DFT results

Mg4YPt2 in P42/mnm, neutral Mg-on-Y antisite, 28-atom cell, from the pure elements by HSE (remark: doubtful: it includes the strain energy of another functional's geometry) -> formation energy 1.29 eV
inverse spinel dizinc stannate in Imma, No. 74, neutral Zn vacancy (V_Zn), site 4c at 0.25 0.25 0.25, Zn-rich by r²SCAN -> formation energy 5.69 eV
In3Ga2As2Sb3 in Imm2, No. 44, neutral Ga vacancy (V_Ga) (site 1 of 2), 30-atom cell, from the pure elements by r²SCAN -> formation energy 2.82 eV
CuGa2O(SeO3)3 in Pmna, No. 53, neutral Cu vacancy (V_Cu), Cu-rich by r²SCAN -> formation energy 2.79 eV
CaCr2B6 in Immm, No. 71, neutral B vacancy (V_B) (site 1 of 2), 27-atom cell, from the pure elements by GGA-PBEsol -> formation energy 1.83 eV
UGeTe in I4/mmm, neutral Ge-on-Te antisite, 30-atom cell, from the pure elements by GGA-PBEsol -> formation energy 1.31 eV
bixbyite-type dipraseodymium trioxide, neutral Pr vacancy (V_Pr), site 24d at 0.28 0 0.25, Pr-rich by r²SCAN -> formation energy 12.73 eV
In2PAs in Pmm2, No. 25, neutral In vacancy (V_In) (site 1 of 5), 32-atom cell, from the pure elements by HSE (remark: doubtful: it includes the strain energy of another functional's geometry) -> formation energy 3.97 eV
Ti3Ni4Si4 in C2/m, No. 12, neutral Ti on the Ni site (Ti_Ni), 33-atom cell, from the pure elements by DFT-LDA (remark: doubtful: it includes the strain energy of another functional's geometry) -> formation energy 1.74 eV
MgMoF5 in C2/c, No. 15, neutral Mg on the Mo site (Mg_Mo), 28-atom cell, from the pure elements by HSE (remark: not the ground state; doubtful: it includes the strain energy of another functional's geometry) -> formation energy -3.41 eV
Zr3Ti6SbO20 in P2, No. 3, neutral Ti vacancy (V_Ti), Ti-rich by r²SCAN -> formation energy 7.00 eV
Pd3NiGe4 in Pm, No. 6, neutral Pd vacancy (V_Pd) (site 3 of 3), 32-atom cell, from the pure elements by GGA-PBEsol -> formation energy 1.87 eV